La3Au2In9 [Immm]
functional: r2SCAN meta-GGA
unscreened Drude plasma energy: 3.51 eV
smallest principal Drude plasma energy ħω_p: 2.90 eV
lowest volume plasmon energy E_p: 11.57 eV
−ε_1/ε_2 at 633 nm: 0.17
α_s (opaque sample): 38 %
daylight transmittance of a 10 nm film: 19 %